DFT results

compound & symmetry & method & remark & total magnetic moment per formula unit [μB] \\
\hline
BaCuBr3 & Pnma & r2SCAN+rVV10 & - & 0.00 \\
VCr2C2 & Cmcm & r2SCAN+rVV10 & - & 0.00 \\
Cd2TeO5 & Cmcm & r2SCAN meta-GGA & - & 0.00 \\
SbOCl & #148 & optB88-vdW & - & 0.00 \\
TlPrTe2 & #166 & r2SCAN meta-GGA & 4f moments left out & 0.00 \\
Ba3Pb2Be4Ti4O17 & #5 & r2SCAN meta-GGA & - & 0.00 \\
Bi2ZrO4F2 & P21/c & HSE06 hybrid DFT & - & 0.00 \\
fergusonite YNbO4 & - & r2SCAN meta-GGA & - & 0.00 \\
CsFe2Sb2O7 & #1 & r2SCAN+U & - & 0.00 \\
LaCd3(CN2)2F5 & #8 & HSE06 hybrid DFT & - & 0.00 \\
wurtzite SiC & - & r2SCAN+rVV10 & - & 0.00 \\
Li3MgMnAl3O8 & #166 & r2SCAN+U & - & 0.00 \\
YGa3Ge & #2 & r2SCAN meta-GGA & - & 0.00 \\
RbLi2Br3 & Cmc21 & r2SCAN+rVV10 & - & 0.00 \\
GeIrF8 & #15 & r2SCAN+rVV10 & the magnetic order is undecided & 0.00 \\
Cs2RbCoO6 & #225 & HSE06 hybrid DFT & another spin order may be lower & 6.0 \\